Q: What does r²SCAN give for SrPt2AlSn [P4/nmm]?
A: The 5p-projected electron count per Sn site in the occupied bands is 3.0 and the normalized first moment of the occupied Sn 5p projected density of states about EF is -3.38 eV.

Task: estimate the PBEsol result for MnFe2CoNi [Fmm2].
Answer: D(E) averaged from about 0.2 eV below to about 0.2 eV above EF 1.221 states/eV per atom, near-EF spin polarization 1.09 % and largest local spin magnetic moment μ_spin 2.282 μ_B

Q: What does r²SCAN with spin–orbit coupling give for p-type carriers in Sm4O4Se3 [Amm2]?
A: The S (300 K, doping 1e+18 cm⁻³) is 552 μV K⁻¹, the S (300 K, doping 1e+19 cm⁻³) is 360 μV K⁻¹, the S (300 K, doping 1e+20 cm⁻³) is 212 μV K⁻¹ and the S (300 K, doping 1e+21 cm⁻³) is 83 μV K⁻¹.

Q: What does PBEsol give for Nb8Ru [I4/mmm] (uniaxial strain ∥ [100]: +0.5%)?
A: The D(E) averaged from about 0.2 eV below to about 0.2 eV above EF is 0.935 states/eV per atom, the E(ε) − E(0) is 0.274 meV per atom and the σ (uniaxial, tension positive) is 1.030 GPa.

Q: What does r²SCAN+rVV10 with HSE06 band edges give for a hcp Tl (10-11)/hexagonal Si3N4 (10-10) Schottky contact (remark: this method failed a lab check: a barrier's change between two metals on one substrate)?
A: The barrier height ΦBn is 4.21 eV and the barrier height ΦBp is 1.58 eV.

Q: What does r²SCAN give for Y3Mg2C [Cmmm]?
A: The 4d-projected electron count per Y site in the occupied bands is 2.1, the normalized first moment of the occupied Y 4d projected density of states about EF is -1.45 eV, the 2p-projected electron count per C site in the occupied bands is 3.4 and the normalized first moment of the occupied C 2p projected density of states about EF is -1.98 eV.

Task: estimate the r²SCAN result for ordered LaPt2Ge1.5Si0.5 [P-4m2].
Answer: D(EF) 0.52 per eV per atom

Task: estimate the rSCAN result for RbKNaAs [P63mc].
Answer: ΔEf -0.45 eV per atom

Task: estimate the r²SCAN result for NH4I3 [Pnma].
Answer: r2SCAN Eg w/o SOC 1.98 eV

Q: What does r²SCAN+U give for MgMnF4 [C2/c]?
A: The energy above the hull (EAH) is 38 meV per atom and the density ρ is 3.76 g/cc.

Task: estimate the r²SCAN result for Co2AuZn3 [Cmmm].
Answer: logarithmic derivative of the magnetic moment with respect to volume 0.73 and B 143 GPa

Task: estimate the revPBE result for cerium tritelluride (CeTe3) [Cmcm] (remark: it relaxed far from the starting structure).
Answer: ΔEf -1.00 eV per atom

Q: What does r²SCAN give for ZnPt3O6 [Cmmm]?
A: The Vzz at the Zn nucleus is 5.75 ×10²¹ V/m², the quadrupole asymmetry parameter for zinc is 0.41, the absolute value of eQV_zz/h at the zinc nucleus is 17.0 MHz and the highest NQR transition frequency for Zn is 4.94 MHz.

Q: What does r²SCAN with spin–orbit coupling give for Na3Tl3HgCl8 [R-3m]?
A: The spin-orbit-induced spin splitting in the valence band is 0.00 meV, the α (VB spin splitting) is 0.00 eV Å, the spin-splitting energy ΔE (CB) is 0.00 meV and the conduction band spin splitting parameter αc is 0.00 eV Å.

Task: estimate the r²SCAN with HSE06 band edges result for a B monovacancy (V_B) in Sr2BN2F [Pnma].
Answer: emission FWHM at 300 K for hole capture in charge state 0 0.59 eV

Q: What does SG4 give for TaNbS4 [R3m] (1 + 1 superlattice) (remark: doubtful: it includes the strain energy of another functional's geometry)?
A: The ΔEf is -1.07 eV per atom.

Q: What does r²SCAN give for Cu5AgBe3Al [P4mm]?
A: The density ρ is 7.11 g/cc, the energy above the convex hull of competing phases is 66 meV per atom, the E_coh is 3.82 eV per atom and the density of states at the Fermi energy is 0.22 per eV per atom.

Task: estimate the r²SCAN result for MgSn4 [P21/c].
Answer: Vzz at the Mg nucleus 2.14 ×10²¹ V/m², quadrupole asymmetry parameter for magnesium 0.42, absolute value of eQV_zz/h at the magnesium nucleus 10.3 MHz and highest NQR transition frequency for Mg 2.99 MHz

Task: estimate the r²SCAN result for Mg2Ag7Sn2 [C2/m].
Answer: interband contribution to ε2 at 3 eV 9.5 and interband contribution to ε2 at 5 eV 3.1

Task: estimate the PET-OMat-S (machine-learned potential) result for Sc4CPb2 [I4/mmm].
Answer: G_VRH 42.39 GPa, Young's modulus E in the Hill approximation 106.7 GPa, c11 166.9 GPa, c12 35.06 GPa, c13 26.09 GPa and c33 156.5 GPa

Task: estimate the PET-OMat-S (machine-learned potential) result for Hf3Zn [P4/mmm] (remark: without LO-TO splitting).
Answer: highest Γ-point phonon frequency 158 1/cm

Task: estimate the r²SCAN with spin–orbit coupling result for p-type carriers in anti-Ruddlesden-Popper Sr4Sb2O [I4/mmm].
Answer: S (300 K, doping 1e+18 cm⁻³) 449 μV K⁻¹, S (300 K, doping 1e+19 cm⁻³) 261 μV K⁻¹, S (300 K, doping 1e+20 cm⁻³) 110 μV K⁻¹ and S (300 K, doping 1e+21 cm⁻³) 23 μV K⁻¹

Q: What does r²SCAN+rVV10 give for AuSn4As2 [P-1]?
A: The average Bader volume of Au is 26.2 Å^3, the average Bader volume of Sn is 24.6 Å^3 and the average Bader volume of As is 26.1 Å^3.

Q: What does r²SCAN give for VPd4Au3 [I4/mmm]?
A: The logarithmic derivative of the magnetic moment with respect to volume is 1.27 and the B is 166 GPa.